Computed values

When AgAsS (space group Pnma) is calculated with DFT-r2SCAN, the computed band gap is 0.11 eV.

Experiment gives ZrO2 (Fm-3m) a band gap of 5.8 eV (cubic fluorite, indirect). We ran r2SCAN+D3 on cubic ZrO2 (space group Fm-3m) and found that its computed band gap is 3.91 eV.

When V$_4$Y$_3$LaO$_{16}$ (space group C222) is calculated with DFT-HSE06, the computed band gap is 4.51 eV.

When Al$_2$CuIr (space group Cmme) (under uniaxial strain of -1.6% in the [010] direction) is calculated with DFT-HSE06, the computed band gap is 0.00 eV.

When Rb$_2$CuFeC$_6$N$_6$ (space group I4/mmm) is calculated with DFT-HSE06, the computed band gap is 3.65 eV.

When In$_3$AsS$_3$ (space group Cm) (under uniaxial strain of +1.5% in the [001] direction) is calculated with RS-DDH, the computed band gap is 1.18 eV.

When Al$_2$Fr$_2$Sb$_2$O$_7$ (space group P$\bar{3}$m1) is calculated with DFT-r2SCAN, the computed band gap is 4.06 eV.

We ran DFT-r2SCAN on PtNi$_2$Si (space group I4/mcm) and found that its computed band gap is 0.00 eV.

When TiIrAuCu (space group Pmmm) is calculated with DFT-HSE06, the computed band gap is 0.00 eV.

As measured, CdMoTeO6 (P-421m) has a band gap of 3.59 eV (tetragonal). We ran LC-ωPBE on cadmium telluromolybdate (space group P$\bar{4}$2$_1$m) (r2SCAN+rVV10 optimized structure) and found that its computed band gap is 9.49 eV.

In the lab, Ta3LaO9 (perovskite) shows a band gap of 3.87 eV. When Ta$_3$LaO$_9$ (space group C2/m) is calculated with GW (G0W0 from r2SCAN), the computed band gap is 4.15 eV.

We ran DFT-HSE06 on Bi$_2$MgBa$_2$ (space group Ibam) and found that its computed band gap is 1.06 eV.